Simulation summary

1. FeRh$_2$Cu (Fm$\bar{3}$m, no. 225): r2SCAN meta-GGA convex hull distance ΔE$_{hull}$ 53 meV atom⁻¹, cohesive energy per atom 4.94 eV/atom, total density of states (TDOS) at E$_F$ 0.74 per eV per atom, bare electronic specific heat coefficient γ 7.00 mJ/(mol K²), crystal density 10.41 g/cm3
2. BaAu$_2$BiSb (P4/nmm, no. 129): r²SCAN+rVV10 convex hull distance ΔE$_{hull}$ 5 meV atom⁻¹, cohesive energy per atom 3.68 eV/atom, total density of states (TDOS) at E$_F$ 0.39 per eV per atom, bare electronic specific heat coefficient γ 4.55 mJ/(mol K²), crystal density 10.46 g/cm3, ΔH$_f$ (incl. SOC) -0.630 eV/atom
3. Ti$_6$O (P$\bar{3}$1m, no. 162), uniaxially strained by +1% along [11$\bar{2}$0]: PBEsol+DMFT γ$_{el}$ 13.923 mJ/(mol K²)
4. YTaCo$_4$B$_4$ (P4/mmm, no. 123): r2SCAN meta-GGA convex hull distance ΔE$_{hull}$ 40 meV atom⁻¹, cohesive energy per atom 6.05 eV/atom, total density of states (TDOS) at E$_F$ 0.51 per eV per atom, bare electronic specific heat coefficient γ 11.9 mJ/(mol K²), crystal density 8.62 g/cm3, ΔH$_f$ (incl. SOC) -0.474 eV/atom
5. TiP-type MoC, P = 12 GPa: PBEsol+DMFT γ$_{el}$ 1.468 mJ/(mol K²); vs observed: MoC (phase not stated) at ambient pressure: Sommerfeld coefficient = 4.4 mJ/(mol K²) (nearly stoichiometric, composition closest to 1:1)
6. Cu$_2$InTe$_3$ (Imm2, no. 44): r²SCAN+rVV10 convex hull distance ΔE$_{hull}$ 2 meV atom⁻¹, cohesive energy per atom 3.31 eV/atom, total density of states (TDOS) at E$_F$ 0.42 per eV per atom, bare electronic specific heat coefficient γ 6.00 mJ/(mol K²), crystal density 6.21 g/cm3, ΔH$_f$ (incl. SOC) -0.240 eV/atom
7. Li2MnInS4 (P2/m): r2SCAN meta-GGA convex hull distance ΔE$_{hull}$ 55 meV atom⁻¹, cohesive energy per atom 3.67 eV/atom, total density of states (TDOS) at E$_F$ 0.22 per eV per atom, bare electronic specific heat coefficient γ 4.24 mJ/(mol K²), crystal density 3.68 g/cm3
8. NiFe$_2$Se$_4$ (C2/m, no. 12), -0.75% biaxial strain parallel to (001): PBEsol+DMFT γ$_{el}$ 114.03 mJ/(mol K²)
9. Co$_2$SiGe$_3$ (Pn$\bar{3}$m, no. 224): r2SCAN meta-GGA isotropically averaged linear thermal expansion coefficient (TEC) at 300 K 12.62 10⁻⁶/K, Grüneisen parameter at 300 K 1.956, Cp (300 K) 142.62 J/(mol K), S at 298.15 K 174.42 J/(mol K)
10. α-ThSi2-type LaSi2 (I41/amd): r²SCAN, harmonic ω$_{upper}$/ω$_{lower}$ of the lowest phonon gap (r2SCAN, 1 if none) 1.08, zero-point energy (r2SCAN) 37.7 meV atom⁻¹, DFT (r2SCAN) vibrational entropy at T = 298 K 90.3 J/(mol K)
11. Mg$_5$RhPt$_6$ (Immm, no. 71): r2SCAN meta-GGA convex hull distance ΔE$_{hull}$ 40 meV atom⁻¹, cohesive energy per atom 4.75 eV/atom, total density of states (TDOS) at E$_F$ 0.37 per eV per atom, bare electronic specific heat coefficient γ 10.6 mJ/(mol K²), crystal density 12.63 g/cm3, ΔH$_f$ (incl. SOC) -0.717 eV/atom
12. CuBe$_2$BS$_4$ (I$\bar{4}$2m, no. 121): r²SCAN, harmonic ω$_{upper}$/ω$_{lower}$ of the lowest phonon gap (r2SCAN, 1 if none) 1.09, zero-point energy (r2SCAN) 69.8 meV atom⁻¹, DFT (r2SCAN) vibrational entropy at T = 298 K 139.2 J/(mol K)
13. CoMo$_3$ (Immm, no. 71): PBEsol+DMFT γ$_{el}$ 24.564 mJ/(mol K²)
14. Cu2B2SeS3 (C2): r2SCAN meta-GGA vibrational entropy at 50 K 12.8 J/(mol K), vibrational entropy at 100 K 48.0 J/(mol K), vibrational entropy at 200 K 119.2 J/(mol K), vibrational entropy at 298 K 176.8 J/(mol K), vibrational entropy at 600 K 300.0 J/(mol K), vibrational entropy at 1000 K 398.4 J/(mol K)
15. Mn$_2$TeSe$_3$ (P$\bar{3}$m1, no. 164): r²SCAN+rVV10 convex hull distance ΔE$_{hull}$ 44 meV atom⁻¹, cohesive energy per atom 3.53 eV/atom, total density of states (TDOS) at E$_F$ 0.35 per eV per atom, bare electronic specific heat coefficient γ 4.98 mJ/(mol K²), crystal density 5.92 g/cm3, ΔH$_f$ (incl. SOC) -0.611 eV/atom
16. ScMnFeSi$_2$ (I$\bar{4}$m2, no. 119): r2SCAN meta-GGA convex hull distance ΔE$_{hull}$ 3 meV atom⁻¹, cohesive energy per atom 4.82 eV/atom, total density of states (TDOS) at E$_F$ 0.41 per eV per atom, bare electronic specific heat coefficient γ 4.80 mJ/(mol K²), crystal density 4.91 g/cm3
17. Au3TaTe4 (P-43m): r²SCAN+rVV10 vibrational entropy at 50 K 84.0 J/(mol K), vibrational entropy at 100 K 176.0 J/(mol K), vibrational entropy at 200 K 298.4 J/(mol K), vibrational entropy at 298 K 375.2 J/(mol K), vibrational entropy at 600 K 512.0 J/(mol K), vibrational entropy at 1000 K 613.6 J/(mol K)
18. Ca3Si9B36C (R3m): r2SCAN meta-GGA vibrational entropy at 50 K 5 J/(mol K), vibrational entropy at 100 K 49 J/(mol K), vibrational entropy at 200 K 211 J/(mol K), vibrational entropy at 298 K 416 J/(mol K), vibrational entropy at 600 K 1004 J/(mol K), vibrational entropy at 1000 K 1558 J/(mol K)
19. HfV$_4$O$_{12}$ (P2$_1$, no. 4): r²SCAN, harmonic ω$_{upper}$/ω$_{lower}$ of the lowest phonon gap (r2SCAN, 1 if none) 1.05, zero-point energy (r2SCAN) 75.4 meV atom⁻¹, DFT (r2SCAN) vibrational entropy at T = 298 K 343 J/(mol K)
20. Y$_2$Co$_2$Ge$_2$C (C2/m, no. 12): r2SCAN meta-GGA convex hull distance ΔE$_{hull}$ 0.0 meV atom⁻¹, cohesive energy per atom 5.35 eV/atom, total density of states (TDOS) at E$_F$ 0.48 per eV per atom, bare electronic specific heat coefficient γ 7.91 mJ/(mol K²), crystal density 6.70 g/cm3
21. InCr3VTe8 (R3m): r²SCAN+rVV10 convex hull distance ΔE$_{hull}$ 33 meV atom⁻¹, cohesive energy per atom 3.42 eV/atom, total density of states (TDOS) at E$_F$ 0.18 per eV per atom, bare electronic specific heat coefficient γ 5.6 mJ/(mol K²), crystal density 6.12 g/cm3, ΔH$_f$ (incl. SOC) -0.433 eV/atom
22. LiTl (Pm-3m): r2SCAN meta-GGA convex hull distance ΔE$_{hull}$ 0.0 meV atom⁻¹, cohesive energy per atom 2.08 eV/atom, total density of states (TDOS) at E$_F$ 0.33 per eV per atom, bare electronic specific heat coefficient γ 1.56 mJ/(mol K²), crystal density 8.57 g/cm3, ΔH$_f$ (incl. SOC) -0.296 eV/atom; vs observed: formation enthalpy = -53.6 kJ/mol, or -0.278 eV/atom (B2)
23. Ca4In2Sn5 (P2/m): r2SCAN meta-GGA convex hull distance ΔE$_{hull}$ 99 meV atom⁻¹, cohesive energy per atom 3.17 eV/atom, total density of states (TDOS) at E$_F$ 0.39 per eV per atom, bare electronic specific heat coefficient γ 10.1 mJ/(mol K²), crystal density 5.46 g/cm3, ΔH$_f$ (incl. SOC) -0.499 eV/atom
24. FeAl2Cd4 (C2/m): PBEsol+DMFT γ$_{el}$ 20.517 mJ/(mol K²)
25. NbMoN (P4/nmm): PBEsol+DMFT γ$_{el}$ 2.088 mJ/(mol K²)
26. VMo15 (Cmmm): r2SCAN meta-GGA convex hull distance ΔE$_{hull}$ 0.0 meV atom⁻¹, cohesive energy per atom 5.60 eV/atom, total density of states (TDOS) at E$_F$ 0.50 per eV per atom, bare electronic specific heat coefficient γ 18.7 mJ/(mol K²), crystal density 9.99 g/cm3
27. Nb2WSi6 (C222): PBEsol+DMFT γ$_{el}$ 6.966 mJ/(mol K²)
28. CaSc$_5$ (Cm, no. 8): r2SCAN meta-GGA convex hull distance ΔE$_{hull}$ 104 meV atom⁻¹, cohesive energy per atom 3.60 eV/atom, total density of states (TDOS) at E$_F$ 0.75 per eV per atom, bare electronic specific heat coefficient γ 10.62 mJ/(mol K²), crystal density 2.72 g/cm3
29. CdBr$_2$ (R$\bar{3}$m, no. 166): r²SCAN+rVV10 vibrational entropy at 50 K 25.5 J/(mol K), vibrational entropy at 100 K 60.9 J/(mol K), vibrational entropy at 200 K 107.4 J/(mol K), vibrational entropy at 298 K 135.9 J/(mol K), vibrational entropy at 600 K 187.8 J/(mol K), vibrational entropy at 1000 K 225.9 J/(mol K); vs observed: CdBr2 (hexagonal): standard entropy = 137.2 J/(mol K) (298 K)
30. Cu$_2$CdSiTe$_2$Se$_2$ (Fmm2, no. 42): r²SCAN+rVV10 C$_v$(50 K) 78.4 J/(mol K), C$_v$(100 K) 136.8 J/(mol K), C$_v$(200 K) 176.8 J/(mol K), C$_v$(298 K) 188.0 J/(mol K), C$_v$(600 K) 196.8 J/(mol K), C$_v$(1000 K) 198.4 J/(mol K)
31. MgTiIrAl (F$\bar{4}$3m, no. 216): r2SCAN meta-GGA vibrational entropy at 50 K 6.8 J/(mol K), vibrational entropy at 100 K 27.2 J/(mol K), vibrational entropy at 200 K 70.0 J/(mol K), vibrational entropy at 298 K 103.2 J/(mol K), vibrational entropy at 600 K 168.4 J/(mol K), vibrational entropy at 1000 K 218.4 J/(mol K)
32. YMgRh2 (P4/mmm): r2SCAN meta-GGA convex hull distance ΔE$_{hull}$ 22 meV atom⁻¹, cohesive energy per atom 4.86 eV/atom, total density of states (TDOS) at E$_F$ 0.34 per eV per atom, bare electronic specific heat coefficient γ 3.24 mJ/(mol K²), crystal density 7.64 g/cm3